Calculated properties

DFT (r2SCAN) gives Al4CuPtCa2 (space group Pm) a unit cell volume of 156.2 Å³ and a number of atoms in the cell of 8.

DFT (r2SCAN) gives Mo2ZnCu2O8 (space group P2_1/c) a unit cell volume (Z = 2) of 355.7 Å³.

SevenNet-0 (machine-learned potential) predicts that ZnNi9Sb2 (space group P4/mmm) has a conventional cell volume (Z = 1) of 148.5 Å³.

GFN1-xTB (tight binding) predicts that Bi2TeSe (space group P3m1) has a unit-cell volume of 342.7 Å³, a number of formula units Z of 3 and a volume per atom of 28.56 Å³.

r2SCAN+rVV10 predicts that HfMnSe3 (space group Ama2) has a unit cell volume (20 atoms) of 478.0 Å³.

DFT (r2SCAN) predicts that Al2Pd6La3 (space group Im-3m) has a unit cell volume of 906.0 Å³ and a number of atoms in the cell of 44.

DFT (r2SCAN) gives SnAlPd (space group F-43m) a conventional cell volume of 234.0 Å³, a number of atoms in the cell of 12 and a volume per atom of 19.50 Å³.

WC gives CaO (space group F-43m) a volume of the unit cell of 138.8 Å³ and a number of atoms in the cell of 8.